Calculated properties

formula, space group, method, result
ScTaO3S, Pmmm, r2SCAN+rVV10, unit cell volume 83.52 Å³; number of formula units Z 1
I2 O1 Th1, #160, rVV10, unit cell volume (hexagonal axes) 352.0 Å³; number of atoms in the cell 12; volume per atom 29.33 Å³
InGaAlAs3, P3m1, DFT-r2SCAN, unit cell volume 147.8 Å³; number of formula units Z 1
ordered Cd0.25Zn0.75Se0.75Te0.25, #160, DFT-PBEsol, "unit cell volume (hexagonal axes, 24 atoms) 603.8 Å³; volume per atom 25.16 Å³"
I6 In1 Li1 Rb2, #225, r2SCAN+rVV10, unit cell volume (40 atoms) 1582 Å³; volume per atom 39.56 Å³
In3 La10 Te3, #189, DFT-r2SCAN, unit cell volume 540.6 Å³; number of atoms in the cell 16; volume per atom 33.79 Å³
Lu1 O6 Sb1 Zr1, #149, SevenNet-l3i5 (machine-learned potential), unit cell volume (Z = 1) 119.0 Å³; volume per atom 13.22 Å³
Co1 Fe1 Pd1, #62, PET-OMat-S (machine-learned potential), unit cell volume (Z = 4) 146.4 Å³; volume per atom 12.20 Å³
B6 Ca1, #221, DFT-r2SCAN, unit cell volume (7 atoms) 70.70 Å³
In1 Ni4 Si3 Y2, #115, SevenNet-l3i5 (machine-learned potential), unit cell volume 158.6 Å³; number of formula units Z 1
C15 LuFe2, Fd-3m, DFT-r2SCAN, unit cell volume (Z = 8) 376.8 Å³
β-cristobalite SiO2, #122, optB88-vdW, unit cell volume (12 atoms) 171.9 Å³
Cd2 Cs2 O1 Se2, #12, DFT (LDA), unit cell volume (14 atoms) 381.6 Å³
Al2 As1 B1 P2, #156, DFT-r2SCAN, unit cell volume (Z = 1) 109.9 Å³; volume per atom 18.32 Å³
Nb1 W1, #65, MACE-MPA-0 (machine-learned potential), unit cell volume 68.03 Å³; number of formula units Z 2
Au2 In1 O6 Sc1, #10, DFT-PBEsol, unit cell volume (Z = 1) 129.7 Å³
Al2 Ni1 Ti1, #123, MACE-MPA-0 (machine-learned potential), unit cell volume 55.98 Å³; number of formula units Z 1
I6 K2 La1 Rb1, #146, DFT-r2SCAN, unit cell volume (hexagonal axes) 1547 Å³; number of formula units Z 3
Ba1 O6 Sr1 Ti1 Zr1, #47, DFT-PBEsol, unit cell volume 133.1 Å³; number of formula units Z 1; volume per atom 13.31 Å³
Al1 Pd3, #221, PET-OMat-S (machine-learned potential), unit cell volume 59.47 Å³; number of formula units Z 1; volume per atom 14.87 Å³
Ca1 Ge1 H4, #187, DFT (LDA), unit cell volume 53.65 Å³; number of atoms in the cell 6; volume per atom 8.941 Å³
rocksalt KBr, -, r2SCAN0, unit cell volume 287.2 Å³; number of atoms in the cell 8; volume per atom 35.90 Å³
Cl5 Mn1 Tl3, #140, PET-OMat-S (machine-learned potential), unit cell volume 1101 Å³; number of atoms in the cell 36
PdAu2Sn4, C2/m, DFT-r2SCAN, unit cell volume (Z = 2) 322.6 Å³
alpha-quartz GeO2, P3221, DFT (LDA), unit cell volume 116.5 Å³; number of atoms in the cell 9
hcp La, P63/mmc, CHGNet 0.3.0 (machine-learned potential), unit cell volume 75.45 Å³; number of atoms in the cell 2; volume per atom 37.73 Å³
L12 PtPd3, -, DFT-r2SCAN, unit cell volume 59.85 Å³; number of formula units Z 1
Ag1 Cu1 Sb2 Se4, #14, DFT-r2SCAN, unit cell volume (32 atoms) 821.8 Å³; volume per atom 25.68 Å³
CdZnSi2P4, I-4, DFT-r2SCAN, unit cell volume 321.1 Å³; number of formula units Z 2; volume per atom 20.07 Å³
Bi1 O1 Sb1 Sr4, #107, PBEsol+D3, unit cell volume (Z = 2) 415.8 Å³
Ag4 Au1 Ba2 Zn3, #115, DFT-r2SCAN, unit cell volume (Z = 1) 236.1 Å³
Ag3 Ni2 O6 Pt1, #12, PET-OMat-S (machine-learned potential), unit cell volume 305.2 Å³; number of formula units Z 2